Computed values

## Ba<sub>2</sub>SrO<sub>3</sub> (P-3m1)
r²SCAN results
electron band mass: 0.53 m0

## C<sub>11</sub>H<sub>12</sub>O<sub>5</sub> (P1)
r2SCAN+rVV10 results
electron band mass: 2.40 m0

## RbNbCl<sub>6</sub> (C2/m), cell parameters taken from RbVCl<sub>6</sub>
PBEsol results
electron band mass: 1.34 m0

## KCaCdBr<sub>5</sub> (C2/c)
r2SCAN+rVV10 results
electron band mass: 0.44 m0

## Ca<sub>9</sub>Te<sub>2</sub>SeC<sub>9</sub> (P-62m)
PBEsol results
electron band mass: 1.15 m0

## SrBi<sub>2</sub>TiO<sub>6</sub> (R3)
r²SCAN results
electron band mass: 2.40 m0

## Ca<sub>2</sub>CuNSe (P4/mmm)
r²SCAN results
electron band mass: 0.41 m0

## indium monoxide (Immm)
PBEsol results
electron band mass: 0.10 m0